Simulation summary

1. ordered Cs<sub>0.5</sub>Rb<sub>0.5</sub>AuTeSe<sub>2</sub> [C2]: GGA-PBEsol (remark: doubtful) mean electronic relative permittivity 10.31, long-wavelength refractive index (mean over directions) 3.212
2. zinc gold fluoride (ZnAu<sub>2</sub>F<sub>8</sub>) [P2<sub>1</sub>/c], holes in the valence band: HSE06 + spin-orbit coupling (remark: The holes are so heavy that they may hop rather than move in bands, which the calculation assumes) highest power factor over relaxation time (300 K) 17 ×10¹⁰ W/(m K² s), highest power factor over relaxation time (600 K) 23 ×10¹⁰ W/(m K² s), highest power factor over relaxation time (900 K) 23 ×10¹⁰ W/(m K² s)